Calculations on Sn₃Ge₂Te₆ in No. 166 with r2SCAN+rVV10 yield a free-carrier plasma frequency of 2.83 eV, a root-mean-square Fermi velocity of 4.32 ×10⁵ m/s, a resistivity–mean free path product (ρλ) of 29.7 ×10⁻¹⁶ Ω m², a minimum unscreened plasma frequency of 2.14 eV, a Drude plasma energy (maximum over directions) of 3.11 eV and a product of bulk resistivity and mean free path (ρ0λ) along the optimal axis of 24.8 ×10⁻¹⁶ Ω m².

With r2SCAN+rVV10, we obtain for TlSn₂Cl₅ in No. 140 a Cl 3p orbital occupancy per atom of 5.4 and a chlorine 3p band centre (filled states only, valence band top at zero) of -2.29 eV.